Q: What does a learned potential, harmonic, on a structure that the potential relaxed and DFT didn't give for Mg2B3H13 [Cc]?
A: The vibrational zero-point energy calculated with a machine learning force field is 200.8 meV/atom and the vibrational entropy at 298 K from a machine-learning potential is 198 J/(mol K).